DFT results

crystal	symmetry	functional	remark	result
lacunar spinel Mo₄GaSe₈	-	DFT-PBEsol	another spin order may be lower	net moment m per formula unit 0.88 μ_B
MoAgAsS	Pmn21	r2SCAN+rVV10	-	total spin moment 0.00 μB/formula unit
MgNiSb	Pnma	r2SCAN+rVV10	-	total spin moment per formula unit 0.00 μB
BiMn₃(IO₃)(SeO₃)₇	#1	DFT-r2SCAN	-	net magnetic moment 0.00 μB per formula unit
LaCoRhPt₃	#74	vdW-DF-cx	not the ground state	net moment 1.63 μB/formula unit
LaPd₃S₄	#223	DFT-r2SCAN	-	magnetic moment 0.00 μB per formula unit
beta-Si₃N₄	#176	DFT-HSE06	-	magnetic moment per formula unit 0.00 μB
RbYCl₃	#194	r2SCAN+rVV10	-	magnetic moment per formula unit 0.00 μB
TaNbReB	Cmcm	DFT-r2SCAN	-	magnetic moment per formula unit 0.00 μB
Mg3O(CN2)2	R3m	DFT-r2SCAN	-	total magnetic moment 0.00 μB per formula unit
BaSr	Cmmm	DFT-r2SCAN	-	magnetic moment per formula unit 0.09 μB
LiCa₂SiN₃	#12	DFT-r2SCAN	-	magnetic moment 0.00 μB per formula unit
Sc₆Hf₂N₇	#225	DFT-r2SCAN	-	total magnetic moment 0.00 μB per formula unit
L12 CrPd₃	-	WC	-	net magnetic moment 0.00 μB/formula unit
CoNi3	R-3m	DFT (LDA)	-	total spin moment per formula unit 3.33 μB
GdAcO3	Pnma	DFT-r2SCAN	-	net magnetic moment 0.00 μB per formula unit
CsInF₄	#123	DFT-r2SCAN	-	net magnetic moment 0.00 μB per formula unit
β-FeSe	#129	BEEF-vdW	in its own antiferromagnetic order	magnetic moment 0.00 μB per formula unit
RbPO₂NH	#148	DFT-r2SCAN	-	magnetic moment 0.00 μB/formula unit
Tl3U3HfS8	R-3m	r2SCAN+rVV10	-	magnetic moment per formula unit 0.00 μB
Os5Ir4C	P-6m2	DFT-r2SCAN	-	total spin moment 0.00 μB/formula unit
HfZrVSe₆	#156	PBE+D3(BJ)	another spin order may be lower	magnetic moment per formula unit 1.90 μB
Ta₂Zn₃Al₁₄Si	#166	DFT-r2SCAN	-	magnetic moment 0.00 μB/formula unit
Sr₂HgSn	#225	DFT-PBE	-	total magnetic moment per formula unit 0.00 μB